First-principles data

ordered ZnSnAs$_{0.5}$P$_{1.5}$ (C2) / GW (G0W0@r2SCAN) / theoretical electronic band gap 1.40 eV
B35 SnCo / DFT (PBEsol) / shear modulus 81 GPa / Young's modulus E 204 GPa
Cs2KSc3Te6 (C2/m) / DFT (r2SCAN) / E$_{form}$ -1.47 eV per atom
ScAgTe$_{2}$ (P$\bar{4}$2$_{1}$m) / r2SCAN+rVV10 / EFG tensor eigenvalue V$_{zz}$ for Ag 4.62 ×10²¹ V/m² / Ag-site field-gradient asymmetry parameter 0.00 / EFG tensor eigenvalue V$_{zz}$ for Sc -0.27 ×10²¹ V/m² / Sc-site field-gradient asymmetry parameter 0.50 / magnitude of C$_{Q}$(Sc) 1.44 MHz / highest NQR transition frequency for Sc 0.300 MHz
C15H19AuClN3O (P-1) / r2SCAN+rVV10 / energy above hull (E$_{hull}$) 184 meV atom⁻¹ / cohesion energy 4.69 eV per atom / D$_{calc}$ 2.22 g/cc / formation energy with SOC -0.132 eV per atom
B3 AlAs / DFT (r2SCAN) / powder SHG coefficient 22.2 pm/V / largest nonlinear optical coefficient d with fundamental and second harmonic polarised in the same direction 30.4 pm/V / refractive index 2.865 / Miller δ 0.059 pm/V; vs measured: refractive index 3 (at 900 nm)
Zn$_{2}$PdCo (P4/mmm) / r2SCAN with spin–orbit coupling / spin magnetization 0.34 T
ZnPdF6 (R-3), at 300 K / DFT (r2SCAN) / third-order force as a percentage of the second-order force for classical thermal displacements 17 / 100 × τ$_{4ph}$⁻¹/τ$_{total}$⁻¹ for heat-carrying modes 9 / coherence contribution to lattice thermal conductivity in percent 4